Pm-3m BaMoO3(100) on P63/mmc BaAgP(10-10)
functional: r²SCAN+rVV10
remark: this method failed a lab check: work of separation
work of separation: 0.665 J/m²

TiSnO4 [Cmmm], (100) surface
functional: r2SCAN
surface ionization energy: 7.45 eV

Mn2TiSe4 [Cm]
functional: r2SCAN
mean phonon frequency: 143 cm-1
Debye temperature of the mean phonon frequency: 274 K
widest phonon gap: 9 cm-1
zero point energy: 26.6 meV/atom
isochoric specific heat at 298 K: 0.353 J/(g K)

K2PtPuO6 [Fm-3m]
functional: r2SCAN
magnetisation: 0.17 T
spin polarisation at Fermi level: 100 %